Pt3Sc2Si2 (Pbam, No. 55)
functional: GGA-PBEsol
lowest plasma frequency of any direction: 1.07 eV
highest plasma frequency of any direction: 2.19 eV
root-mean-square Fermi velocity: 3.29 10⁵ m/s
resistivity times mean free path: 55.7 10⁻¹⁶ Ω m²
resistivity times mean free path, along the best axis: 37.0 10⁻¹⁶ Ω m²
resistivity times mean free path, along the worst axis: 124.9 10⁻¹⁶ Ω m²

V4ScC5 (R-3m, No. 166)
functional: GGA-PBEsol
lowest plasma frequency of any direction: 3.37 eV
highest plasma frequency of any direction: 4.03 eV
root-mean-square Fermi velocity: 3.46 10⁵ m/s
resistivity times mean free path: 12.4 10⁻¹⁶ Ω m²
resistivity times mean free path, along the best axis: 11.3 10⁻¹⁶ Ω m²
resistivity times mean free path, along the worst axis: 15.2 10⁻¹⁶ Ω m²

HfSc2Se4 (Cmmm, No. 65)
functional: r2SCAN+rVV10
lowest plasma frequency of any direction: 3.56 eV
highest plasma frequency of any direction: 4.34 eV
root-mean-square Fermi velocity: 5.36 10⁵ m/s
resistivity times mean free path: 18.0 10⁻¹⁶ Ω m²
resistivity times mean free path, along the best axis: 15.2 10⁻¹⁶ Ω m²
resistivity times mean free path, along the worst axis: 21.8 10⁻¹⁶ Ω m²

Ir2Ni4Lu3B3 (C2, No. 5)
functional: GGA-PBE
lowest plasma frequency of any direction: 1.82 eV
highest plasma frequency of any direction: 2.39 eV
root-mean-square Fermi velocity: 2.55 10⁵ m/s
resistivity times mean free path: 32.6 10⁻¹⁶ Ω m²
resistivity times mean free path, along the best axis: 24.7 10⁻¹⁶ Ω m²
resistivity times mean free path, along the worst axis: 39.7 10⁻¹⁶ Ω m²